Computed values

According to r2SCAN+U, Na₂TiCl₄ [Pbam] has a specific heat capacity at constant volume cV (T = 298 K) of 0.702 J g⁻¹ K⁻¹.